{"compound": "rhombohedral Ba₃BeZr₆Cl₁₈ (barium beryllium zirconium chloride)", "space_group": "R3̄c", "method": "r2SCAN+rVV10", "me* [mₑ]": 5.30}
{"compound": "monoclinic Ba-La-Pt compound Ba₅LaPt₄", "space_group": "C2/m", "method": "DFT (r2SCAN)", "imaginary part of the interband dielectric function at 0.5 eV": 39, "imaginary part of the interband dielectric function at 0.75 eV": 31, "imaginary part of the interband dielectric function at 1 eV": 19, "imaginary part of the interband dielectric function at 1.25 eV": 14, "imaginary part of the interband dielectric function at 1.5 eV": 11, "imaginary part of the interband dielectric function at 2 eV": 7.6}
{"compound": "hexagonal BaGa₁₂O₁₉ (barium hexagallate)", "space_group": "P6₃mc", "method": "DFT (r2SCAN)", "shear modulus G [GPa]": 87.1, "Young's modulus [GPa]": 226, "negative ratio of transverse to axial strain": 0.30, "D_calc [g/cm^3]": 6.31, "bulk modulus [GPa]": 182, "universal anisotropy index (5G_V/GR + KV/KR − 6)": 0.21}
{"compound": "hexagonal ScIr₃B₄ (scandium iridium boride)", "space_group": "P6₃/m", "system": "(0001)-oriented surface, terminated by half a plane of B over ScIr₃B₃", "method": "DFT (r2SCAN)", "E_vac − EF [eV]": 4.84}